{"compound": "orthorhombic GaScZnO4", "space_group": "Imma", "system": "300 K", "method": "r²SCAN", "frequency below which phonons contribute 50% of κL in 100 nm grains [cm-1]": 91, "frequency below which phonons contribute 90% of κL in 100 nm grains [cm-1]": 252}
{"compound": "tetragonal Al2CS", "space_group": "P-4m2", "system": "antisite C on the S sublattice, growth conditions most conducive to defect formation", "method": "r2SCAN with HSE06 band edges", "E_f(q = -1, EF = E_VBM) [eV]": 4.21, "E_f(q = -2, EF = E_VBM) [eV]": 5.68}